- α-AgGaO2 (R-3m), at 600 K: r2SCAN median free path (heat carriers) 16 nm, median speed (heat carriers) 3.6 km/s, median lifetime (heat carriers) 4.2 ps
- RuSe2 (Pa-3), at 600 K: r2SCAN median free path (heat carriers) 26 nm, median speed (heat carriers) 2.9 km/s, median lifetime (heat carriers) 9.5 ps
- BaSO4 (Pnma), at 300 K: r2SCAN median free path (heat carriers) 4.9 nm, median speed (heat carriers) 2.0 km/s
- K2Ni3S4 (Fddd, no. 70), 300 K: r2SCAN median free path (heat carriers) 7.9 nm, median speed (heat carriers) 2.0 km/s, median lifetime (heat carriers) 4.0 ps
- Rb2NaMnO4 (P21/m), at 300 K: r2SCAN+U median free path (heat carriers) 3.2 nm, median speed (heat carriers) 2.0 km/s, median lifetime (heat carriers) 1.7 ps
- L12 NbRu3, 300 K: r2SCAN median free path (heat carriers) 27 nm, median speed (heat carriers) 2.4 km/s, median lifetime (heat carriers) 13 ps
- Sr2SmSbO6 (P21/c), at 300 K: r2SCAN median free path (heat carriers) 25 nm, median speed (heat carriers) 2.9 km/s, median lifetime (heat carriers) 7.6 ps
- BiSe2 (C2/m), at 600 K: r2SCAN+rVV10 median free path (heat carriers) 11 nm, median speed (heat carriers) 1.5 km/s, median lifetime (heat carriers) 6.6 ps
- InSi23 (Pm-3n), at 300 K: r2SCAN median free path (heat carriers) 89 nm, median speed (heat carriers) 3.4 km/s, median lifetime (heat carriers) 27 ps
- Cu2InGaO4 (P-3m1, no. 164), 600 K: r2SCAN median free path (heat carriers) 29 nm, median speed (heat carriers) 2.8 km/s, median lifetime (heat carriers) 8.3 ps
- ZnCoP2O7 (P2_1/c, no. 14), 300 K: r2SCAN+U median free path (heat carriers) 26 nm, median speed (heat carriers) 3.2 km/s, median lifetime (heat carriers) 6.5 ps
- CuSbTe2 (Pnma), at 300 K: r2SCAN+rVV10 median free path (heat carriers) 34 nm, median speed (heat carriers) 1.5 km/s, median lifetime (heat carriers) 21 ps
- beta-lanthanum disulfide, 600 K: r2SCAN median free path (heat carriers) 11 nm, median speed (heat carriers) 2.6 km/s, median lifetime (heat carriers) 4.2 ps
- TmCuW2O8 (P2/c), at 300 K: r2SCAN median free path (heat carriers) 4.6 nm, median speed (heat carriers) 1.9 km/s, median lifetime (heat carriers) 2.9 ps
- MgSiTeO6 (P-31c), at 300 K: r2SCAN median free path (heat carriers) 61 nm, median speed (heat carriers) 4.3 km/s, median lifetime (heat carriers) 12 ps
- ramsdellite TiO2 (Pnma), at 300 K: r2SCAN median free path (heat carriers) 24 nm, median speed (heat carriers) 3.7 km/s, median lifetime (heat carriers) 5.9 ps
- scheelite-type calcium selenate, 300 K: r2SCAN median free path (heat carriers) 12 nm, median speed (heat carriers) 3.0 km/s, median lifetime (heat carriers) 3.8 ps
- CsSmSiS4 (P2_12_12_1, no. 19), 600 K: r2SCAN+rVV10 median free path (heat carriers) 6.1 nm, median speed (heat carriers) 1.6 km/s, median lifetime (heat carriers) 4.0 ps
- MgFeRhO4 (P4_122, no. 91), 600 K: r2SCAN+U median free path (heat carriers) 73 nm, median speed (heat carriers) 3.7 km/s, median lifetime (heat carriers) 18 ps
- Sr2InF7 (P2_1/c, no. 14), 300 K: r2SCAN median free path (heat carriers) 14 nm, median speed (heat carriers) 2.6 km/s, median lifetime (heat carriers) 4.5 ps
- Zr3O (R-3c, no. 167), 600 K: r2SCAN median free path (heat carriers) 19 nm, median speed (heat carriers) 2.6 km/s, median lifetime (heat carriers) 7.9 ps
- PrYbS3 (Cmcm), at 300 K: r2SCAN median free path (heat carriers) 20 nm, median speed (heat carriers) 2.1 km/s, median lifetime (heat carriers) 10 ps
- Y2Pd2O5 (P42/m), at 600 K: r2SCAN median free path (heat carriers) 19 nm, median speed (heat carriers) 3.7 km/s, median lifetime (heat carriers) 4.9 ps
- Eu4OBr6 (P6_3mc, no. 186), 300 K: r2SCAN+rVV10 median free path (heat carriers) 15 nm, median speed (heat carriers) 1.4 km/s, median lifetime (heat carriers) 8.9 ps